Li2Th(CN2)3 (R32) was studied in DFT-PBEsol, where its magnetic moment equals 0.00 μB per atom.

Within DFT-r2SCAN, triclinic Ca3Cd(TeO3)4 (P-1) is found to have a magnetic moment of 0.00 μB per atom.

Mg3OsH8 (C2) was studied in DFT-r2SCAN, where its magnetic moment equals 0.00 μB per atom.

monoclinic Cs2NiSe4 (C2/m) was studied in r²SCAN+rVV10, where its magnetic moment equals 0.00 μB per atom.

rhombohedral LiNdSe2 (R-3m) was studied in r²SCAN+rVV10 (remark: 4f moments left out), where its magnetic moment equals 0.00 μB per atom.

IrICl2 (Cmcm) was studied in r²SCAN+rVV10, where its magnetic moment equals 0.00 μB per atom.

Within r²SCAN+rVV10, SrThN2 (I41/amd) is found to have a magnetic moment of 0.00 μB per atom.

Within r²SCAN+U+rVV10, Cs2MnVI6 (Fm-3m) is found to have a magnetic moment of 0.80 μB per atom.

orthorhombic LiSrBi (Pnma) was studied in DFT-HSE06, where its magnetic moment equals 0.00 μB per atom.

Within HSE06+D3, trigonal ZrSe2 (zirconium diselenide) (P-3m1) is found to have a magnetic moment of 0.00 μB per atom.

cubic Nb3Al2N (P4132) was studied in DFT-r2SCAN, where its magnetic moment equals 0.00 μB per atom.

monoclinic Cs2NaPS4 (C2) was studied in r²SCAN+rVV10, where its magnetic moment equals 0.00 μB per atom.

trigonal InTe (indium monotelluride) (P3m1) was studied in r²SCAN+rVV10, where its magnetic moment equals 0.00 μB per atom.

Mg(ClO4)2·4H2O (C2/m) was studied in r²SCAN+rVV10, where its magnetic moment equals 0.00 μB per atom.

Mn4FePd3 (I4/mmm) was studied in DFT-r2SCAN, where its magnetic moment equals 0.23 μB per atom.

Within DFT-r2SCAN, LiMgHgIn (F-43m) is found to have a magnetic moment of 0.00 μB per atom.

Within DFT-PBEsol, rhombohedral V9As (R-3m) is found to have a magnetic moment of 0.00 μB per atom.

Zn2NF (Pmc21) was studied in DFT-r2SCAN, where its magnetic moment equals 0.00 μB per atom.

tetragonal BaCu2As2 (I4/mmm) was studied in DFT-r2SCAN, where its magnetic moment equals 0.00 μB per atom.

Within DFT-PBEsol, rhombohedral Ni3Be4 (R-3) is found to have a magnetic moment of 0.00 μB per atom.

Within r²SCAN+rVV10, rhombohedral lead scandium tantalate is found to have a magnetic moment of 0.00 μB per atom.

Within DFT-r2SCAN, cubic KW2O6 (Fm-3m) is found to have a magnetic moment of 0.00 μB per atom.

2H-niobium disulfide (P63/mmc) was studied in r²SCAN+rVV10, where its magnetic moment equals 0.00 μB per atom.

Within DFT-r2SCAN, monoclinic ordered IrGe0.5Si0.5 (P21/m) is found to have a magnetic moment of 0.00 μB per atom.